Calculated properties

r2SCAN+U run on Cs₂AgPu₃O₁₂ (cesium silver plutonium oxide) (R3̄m) finished: absolute value of the spin moment μS at the Pu site (SOC included) = 1.03 μ_B, spin contribution to the total magnetic moment with SOC = 0.97 μB per formula unit
r2SCAN+rVV10 run on amorphous arsenic-antimony-selenium (19 at.% As, 42 at.% Sb and 39 at.% Se) (remark: a learned potential made the glass; this method failed its lab check; its conductivities tend to be low) finished: diffuson thermal conductivity (Allen-Feldman) at 300 K = 0.169 W/mK, thermal diffusivity α at 300 K = 0.126 mm²/s
r2SCAN+rVV10 with HSE06 band edges run on Sb1 Se2 (C2/m), missing Sb atom, site 4i at 0.12 0 0.42, in the growth that favours it most finished: formation energy with the Fermi level at midgap = -0.02 eV
optB86b-vdW run on CuBi intermetallic (P2₁/c) finished: density = 9.55 g/cm³, electronic density of states at the Fermi level N(EF) = 0.24 per eV per atom
GAM run on Ti₃Pb intermetallic (P6₃/mmc) (remark: without LO-TO splitting) finished: highest-frequency Γ mode without LO–TO splitting = 272 cm⁻¹
r²SCAN run on Mg₅In₂Sn intermetallic (I4/mmm) finished: N(EF) including spin-orbit coupling = 0.38 per eV per atom
HSE06 run on Cs2UBr6 (Fm-3m) finished: formation energy per atom = -1.9 eV atom⁻¹
r2SCAN+rVV10 run on C₈H₈N₂Br₂ (C2/m) finished: bulk elastic modulus = 12 GPa
r²SCAN run on Y₂In intermetallic (Pnma) finished: formation energy per atom = -0.5 eV atom⁻¹
r²SCAN run on TaNbGe (tantalum niobium germanide) (Pnma) finished: n(Ta 5d) per atom summed over filled states = 4.1, mean energy of the filled tantalum 5d states measured from the Fermi level = -2.58 eV, n(Nb 4d) per atom summed over filled states = 4.3, mean energy of the filled niobium 4d states measured from the Fermi level = -2.48 eV, n(Ge 4s) per atom summed over filled states = 1.2, mean energy of the filled germanium 4s states measured from the Fermi level = -9.98 eV
r²SCAN run on BaNbF₆ (barium niobium fluoride) (C2/m) finished: effective density of states in the valence band at 300 K = 1.9e+21 per cm³
SevenNet-l3i5 (machine-learned potential) run on TaAgCu₄ intermetallic (F4̄3m) finished: arithmetic mean of the Voigt and Reuss shear moduli = 41.25 GPa, aggregate Young's modulus Y (VRH) = 114.1 GPa, C11 = 198.9 GPa, C12 = 142.9 GPa, C44 = 53.48 GPa, Voigt-Reuss-Hill Poisson ratio ν_VRH = 0.382
r²SCAN run on LaZn5Al7 (Imm2) (remark: metallic, and in good metals electrons carry most of the heat) finished: B/G ratio = 2.80, speed of longitudinal sound waves = 4.98 km/s, shear-wave speed cs = 2.45 km/s, average acoustic velocity = 2.75 km/s, Debye temperature = 319 K, glass limit of κ_lat = 0.84 W/mK
r²SCAN run on CsCo₂P₂ (cesium cobalt phosphide) (I4/mmm) finished: Co quadrupolar coupling constant CQ (absolute value) = 19.6 MHz, highest pure quadrupole resonance frequency of cobalt = 4.19 MHz, phosphorus electric field gradient (Vzz) = -1.91 ×10²¹ V/m², (Vxx − Vyy)/Vzz at the P site = 0.00
r²SCAN run on Ag₄Mg₂F₉ (silver magnesium fluoride) (C2/c) finished: magnetic moment = 0.1 μB per atom
r²SCAN run on Y₅ScIn₃ intermetallic (P6̄2m) finished: bulk elastic modulus = 58 GPa